Simulation summary

- rock-salt SnSb in Fm-3m: r²SCAN+rVV10 unit cell volume 227.4 Å³, number of formula units Z 4, volume per atom 28.43 Å³
- KLi₅Se₃ in P3m1, no. 156: r²SCAN+rVV10 unit cell volume (Z = 1) 171.3 Å³
- NbIrCu₄ in F4̄3m, no. 216: MACE-MPA-0 (machine-learned potential) unit cell volume (24 atoms) 308.8 Å³, volume per atom 12.87 Å³
- Cs₂Y₂ZrS₆ in C2/m, no. 12: r²SCAN+rVV10 unit cell volume 650.8 Å³, number of atoms in the cell 22, volume per atom 29.58 Å³
- Nb₂TiWO₈ in Cm, no. 8: SevenNet-0 (machine-learned potential) unit cell volume (24 atoms) 336.3 Å³
- ZnCdAl in P4mm: GGA-PBEsol unit cell volume 54.66 Å³, number of atoms in the cell 3
- WSTe in R3m, no. 160: LDA unit cell volume (hexagonal axes) 369.5 Å³, number of atoms in the cell 18, volume per atom 20.53 Å³
- PbSi₃C₂Ge₂ in P3m1, no. 156: MACE-MPA-0 (machine-learned potential) unit cell volume 133.3 Å³, number of formula units Z 1, volume per atom 16.67 Å³
- Ga5As2Sb3 in Imm2: r²SCAN unit cell volume 525.9 Å³, number of formula units Z 2
- Ga₄AlB₃N₈ in Pmm2, no. 25: GGA-PBEsol unit cell volume (Z = 1) 144.1 Å³, volume per atom 9.007 Å³
- In₂GaAs₃ in Cm, no. 8: PET-MAD-S 1.6+D3(BJ) (machine-learned potential) unit cell volume (Z = 2) 312.6 Å³, volume per atom 26.05 Å³
- BaPbO₃ (barium metaplumbate) in R3m, no. 160: GGA-PBEsol unit cell volume (hexagonal axes) 236.0 Å³, number of formula units Z 3, volume per atom 15.73 Å³
- Y₄N₂Te₃ in C2/m, no. 12: r²SCAN unit cell volume 473.8 Å³, number of formula units Z 2
- ZrTiTaGe2 in Cmmm: PET-OMat-S (machine-learned potential) unit cell volume (20 atoms) 349.5 Å³, volume per atom 17.47 Å³
- Al5Ga3As8 in Pmm2: SevenNet-l3i5 (machine-learned potential) unit cell volume 380.0 Å³, number of formula units Z 1, volume per atom 23.75 Å³
- SrZrO₃ (strontium zirconate) in Imma, no. 74: GGA-PBE unit cell volume (20 atoms) 285.1 Å³